DFT results

formula	space group	method	result
Hf3Sn	Pm-3n	r²SCAN	unit-cell parameter a 5.569 angstrom; theoretical density 12.58 g cm⁻³; average nearest-neighbor distance ⟨dNN⟩ 2.867 angstrom; avg. distance from Hf to its 14 NNs 3.236 angstrom
triclinic Cr4O24P6Zn3	No. 2	r2SCAN+U	magnetic moment 0.0 μ_B/atom